We ran PET-OMat-S (machine-learned potential) on Pb6SSe4Te (No. 156) and found that its shear modulus (Hill average) is 22.47 GPa, its Young's modulus (Hill average) is 57.47 GPa, its elastic constant C11 is 71.50 GPa, its elastic constant C12 is 24.07 GPa, its elastic constant C13 is 34.56 GPa and its elastic constant C33 is 60.96 GPa.

We ran r2SCAN on Mg3Cu4Ga4 (No. 71) and found that its colour CIELAB (L*) is 88, its colour CIELAB (a*) is 1, its colour CIELAB (b*) is 3 and its colour CIELAB (C*) is 3.